First-principles data

formula & symmetry & functional & calculated full band gap of the gapped spin channel [eV] \\
\hline
CaRhO3 & P21/m & r2SCAN & 1.79 \\
Am$_{3}$CuGeS$_{7}$ & P6$_{3}$, No. 173 & r2SCAN & 2.53 \\
rubidium nickel uranium sulfide (RbNiUS$_{3}$) & Cmcm, No. 63 & r2SCAN & 1.40 \\
quadruple perovskite Ru$_{4}$Cu$_{3}$NaO$_{12}$ & - & r2SCAN & 0.57 \\
FrLiAmO3 & Cmcm & r2SCAN & 4.47 \\
magnesium titanium vanadium oxide (MgTi$_{3}$V$_{5}$O$_{16}$) & P1, No. 1 & r2SCAN & 3.38 \\
Ca2AlRhO6 & C2/m & r2SCAN & 2.25 \\
copper neptunium bromide (Cu$_{3}$NpBr$_{8}$) & R-3m, No. 166 & r2SCAN+rVV10 & 1.55 \\